BiAuCu (space group P3̄m1) by r2SCAN+rVV10 -> Drude plasma frequency 6.31 eV, RMS Fermi velocity 10.1 ×10⁵ m/s, bulk resistivity × electron mean free path 12.8 ×10⁻¹⁶ Ω m², ωp,min 5.71 eV, maximum Drude plasma frequency 6.59 eV, resistivity scaling figure of merit ρλ for the best axis 11.6 ×10⁻¹⁶ Ω m²
AlIn₂Au₄Sr (space group R3̄m) by r2SCAN meta-GGA -> Drude plasma frequency 5.57 eV, RMS Fermi velocity 9.63 ×10⁵ m/s, bulk resistivity × electron mean free path 16.0 ×10⁻¹⁶ Ω m², ωp,min 2.64 eV, maximum Drude plasma frequency 6.56 eV, resistivity scaling figure of merit ρλ for the best axis 11.8 ×10⁻¹⁶ Ω m²